First-principles data

r2SCAN predicts that MnNiIr6 (P4/mmm) has a quadrupole coupling size (Ni) of 1.28 MHz and a highest NQR line (Ni) of 0.641 MHz.
r2SCAN predicts that YCu6Ge2 (P4/mmm) has a field gradient Vzz (Y) of 0.60 ×10²¹ V/m², a field gradient's asymmetry (Y) of 0.00, a field gradient Vzz (Ge) of 8.10 ×10²¹ V/m², a field gradient's asymmetry (Ge) of 0.00, a quadrupole coupling size (Ge) of 38.4 MHz and a highest NQR line (Ge) of 6.39 MHz.